First-principles data

Fm-3m SrF2(110) on P42/mnm SnO2(110), fit 2 was studied in r2SCAN+rVV10, where its work of separation equals 1.05 J/m², its shortest distance across equals 2.02 Å and its interface dipole equals -2.52 eV.
Within r2SCAN+rVV10, tetragonal PbTiO3(100) on rhombohedral SbI3(01-12) is found to have a work of separation of 0.27 J/m², a shortest distance across of 3.08 Å and an interface dipole of 0.36 eV.
Within r2SCAN+rVV10, tetragonal Hf3Te2(001) on orthorhombic CuTe(001) is found to have a work of separation of 0.309 J/m², a shortest distance across of 3.73 Å and a contact potential of -0.558 eV.
Within r2SCAN+rVV10, hexagonal MoS2(0001) on orthorhombic SrCaGe(001) is found to have a work of separation of 0.77 J/m², a shortest distance across of 2.86 Å and an interface dipole of 2.09 eV.
P63/mmc Be(0001) on I41/a BaAu2O4(110) was studied in r2SCAN+rVV10 (remark: this method failed a lab check: work of separation), where its work of separation equals 4.55 J/m².
Pmc21 AlGaN2(100) [wurtzite (11-20)] on I-42d CuBSe2(101) was studied in r2SCAN+rVV10, where its work of separation equals 1.26 J/m², its shortest distance across equals 1.94 Å and its interface dipole equals -0.54 eV.
Within r2SCAN+rVV10, hexagonal LaGa2(0001) on cubic AlP(110) (remark: this method failed a lab check: work of separation) is found to have a work of separation of 1.73 J/m².
Within r2SCAN+rVV10, Sr(111)/La2O3(0001) (remark: this method failed a lab check: a work of adhesion's change between two substrates) is found to have a work of separation of 0.63 J/m² and a work of adhesion (at most twice the metal's surface energy) of 0.63 J/m².
trigonal Si3N4(10-10) on tetragonal AgLaOS(001) was studied in r2SCAN+rVV10, where its work of separation equals 1.58 J/m², its shortest distance across equals 2.14 Å and its interface dipole equals 0.211 eV.
TaN(10-11) (P-62m) on HfO2(010) (Pbca) was studied in r2SCAN+rVV10 (remark: this method failed a lab check: work of separation), where its work of separation equals 2.74 J/m².
cubic Li2Se(111) on hexagonal WSe2(0001) was studied in r2SCAN+rVV10, where its work of separation equals 0.280 J/m², its shortest distance across equals 2.97 Å and its interface dipole equals -0.0266 eV.
Within r2SCAN+rVV10, Pm-3m LaSn3(110) on Pnma Cr3C2(100) is found to have a work of separation of 2.44 J/m², a shortest distance across of 2.58 Å and a contact potential of 0.134 eV.
Within r2SCAN+rVV10, Pmc21 InGaN2(010) [wurtzite (10-10)] on Fm-3m CdO(100) is found to have a work of separation of 1.46 J/m², a shortest distance across of 2.20 Å and an interface dipole of 1.09 eV.
Within r2SCAN+rVV10, orthorhombic Li2PdO2(001) on monoclinic As2Te3(100) is found to have a work of separation of 0.259 J/m², a shortest distance across of 2.75 Å and an interface dipole of -0.263 eV.
α-Pt2Si(112) on cubic La2O3(110) was studied in r2SCAN+rVV10 (remark: this method failed a lab check: work of separation), where its work of separation equals 1.50 J/m².
Within r2SCAN+rVV10, tetragonal CrO2(110) on cubic CoSi2(111) is found to have a work of separation of 2.99 J/m², a shortest distance across of 1.64 Å and a contact potential of 1.06 eV.
fcc Cu(111) on tetragonal Ag4SiO4(101) was studied in r2SCAN+rVV10 (remark: this method failed a lab check: work of separation), where its work of separation equals 1.77 J/m².
orthorhombic MgSiN2(100) on rhombohedral Y6WO12(01-12) was studied in r2SCAN+rVV10, where its work of separation equals 2.19 J/m², its shortest distance across equals 1.68 Å and its interface dipole equals 0.77 eV.
Within r2SCAN+rVV10, Sn(100) on Ta-ended TaB2(0001) (aluminium diboride structure) is found to have a work of separation of 3.38 J/m², a contact angle of 0 degrees and a spacing of 2.30 Å.
CuAu(101)/B-terminated NbB2(0001) was studied in r2SCAN+rVV10, where its work of separation equals 2.71 J/m², its work of adhesion (at most twice the metal's surface energy) equals 2.71 J/m², its contact angle equals 22 degrees and its spacing equals 2.01 Å.
cubic LaRu2(100) on orthorhombic Sb2Se3(100) was studied in r2SCAN+rVV10 (remark: this method failed a lab check: work of separation), where its work of separation equals 2.95 J/m².
cubic Ti2C(111) on C15 YPt2(111) was studied in r2SCAN+rVV10, where its work of separation equals 4.92 J/m², its shortest distance across equals 2.60 Å and its contact potential equals -0.212 eV.
Within r2SCAN+rVV10, TiN(001)/BP(110) (remark: this method failed its lab check) is found to have a work of separation of 1.29 J/m², a work of adhesion (at most twice the metal's surface energy) of 1.29 J/m² and a contact angle of 106 degrees.
Within r2SCAN+rVV10, tetragonal VNi3(101) on monoclinic BiS2(10-1) (remark: this method failed a lab check: work of separation) is found to have a work of separation of 3.73 J/m².
Within r2SCAN+rVV10, perovskite Ti3AlC(100) on cubic TaN(100) is found to have a work of separation of 3.04 J/m², a shortest distance across of 2.11 Å and a contact potential of 1.26 eV.
Within r2SCAN+rVV10, Im-3m Na(110) on Fd-3m Ca2Nb2O7(110) (remark: this method failed a lab check: work of separation) is found to have a work of separation of 0.756 J/m².
cubic TiRu(110) on rhombohedral Ni3S2(10-11) was studied in r2SCAN+rVV10, where its work of separation equals 3.07 J/m², its shortest distance across equals 2.29 Å and its contact potential equals -0.12 eV.
hexagonal MnBi(10-10) on cubic Cs2GeF6(110) was studied in r2SCAN+rVV10 (remark: this method failed a lab check: work of separation), where its work of separation equals 0.213 J/m².
cubic Li2Se(110) on tetragonal CuGaSe2(101) was studied in r2SCAN+rVV10, where its work of separation equals 0.668 J/m², its shortest distance across equals 2.41 Å and its interface dipole equals -1.09 eV.
P-3m1 La2O3(0001) on Fm-3m CdF2(111) was studied in r2SCAN+rVV10, where its work of separation equals 1.42 J/m², its shortest distance across equals 2.42 Å and its interface dipole equals -1.12 eV.
Within r2SCAN+rVV10, Sc(0001)/CaF2(111) (remark: this method failed a lab check: a work of adhesion's change between two substrates) is found to have a work of separation of 0.770 J/m², a work of adhesion (at most twice the metal's surface energy) of 0.771 J/m² and a contact angle of 119 degrees.
Within r2SCAN+rVV10, tetragonal CdZnTe2(100) [zincblende (110)] on pyrochlore La2Zr2O7(110) is found to have a work of separation of 0.44 J/m², a shortest distance across of 1.93 Å and an interface dipole of 1.19 eV.